Simulation summary

CaCdVO3Te (space group P2_1)
functional: r²SCAN
formation energy per atom: -2.15 eV per atom

Sc4Se3S (space group Pm-3m)
functional: r2SCAN-L
formation energy per atom: -1.75 eV per atom

CaMgNi3B (space group P6/mmm)
functional: r²SCAN
formation energy per atom: -0.31 eV per atom

La6N2O2SeS3 (space group Cm)
functional: GGA-PBEsol
formation energy per atom: -2.38 eV per atom

Zn2AlO2(AsO4) (space group Cm)
functional: r2SCAN+rVV10
formation energy per atom: -2.00 eV per atom

Fe4Ni7Ir (space group P-1)
functional: r²SCAN
formation energy per atom: -0.06 eV per atom

MgZnC (space group F-43m), 1/1 superlattice
functional: SevenNet-l3i5 (machine-learned potential)
formation energy per atom: 0.26 eV per atom

ZnSe2O5 (space group Pbcn)
functional: r2SCAN+rVV10
formation energy per atom: -1.06 eV per atom
lab value: formation enthalpy -888.3 kJ/mol, or -1.151 eV/atom (single crystal, 298.15 K, solution calorimetry)

Cu2HgSnTeSe3 (space group Cm)
functional: r2SCAN+rVV10
formation energy per atom: -0.27 eV per atom

Na4DySc3Te8 (space group R-3m)
functional: r2SCAN+rVV10
formation energy per atom: -1.44 eV per atom

Mg2IrRhZn4 (space group Amm2)
functional: PET-OMAD-S (machine-learned potential)
formation energy per atom: -0.23 eV per atom

CsCeAgSe3 (space group P2_1/m)
functional: r2SCAN+rVV10
formation energy per atom: -1.42 eV per atom

Cu2InSnSe4 (space group I-42m)
functional: r2SCAN+rVV10
formation energy per atom: -0.37 eV per atom

CrGa (space group P4/nmm)
functional: HSE06
formation energy per atom: 0.54 eV per atom

Ce5N4F (space group C2/m)
functional: r²SCAN
formation energy per atom: -1.95 eV per atom

Au2InSb (space group P-1)
functional: r²SCAN
formation energy per atom: -0.13 eV per atom

ScGaN2 (space group C2/m)
functional: GGA-PBEsol
formation energy per atom: -1.06 eV per atom

CePtIn4 (space group Cmcm)
functional: r²SCAN
formation energy per atom: -0.66 eV per atom

RbAgI3 (space group Cmc2_1)
functional: r2SCAN+rVV10
formation energy per atom: -0.73 eV per atom

SrV4O8 (space group C2/m)
functional: HSE06
formation energy per atom: -2.75 eV per atom

hexagonal Laves phase TaFe2
functional: BLYP
formation energy per atom: -0.18 eV per atom
lab value: formation enthalpy -13.8 kcal/mol (298 K)

Mg5VO6 (space group P-3m1)
functional: r²SCAN
formation energy per atom: -2.85 eV per atom

HgCdSeS (space group R3m)
functional: r²SCAN
formation energy per atom: -0.51 eV per atom

Ba2Ag2AsP (space group P-6m2)
functional: LDA
remark: doubtful: it includes the strain energy of another functional's geometry
formation energy per atom: -0.77 eV per atom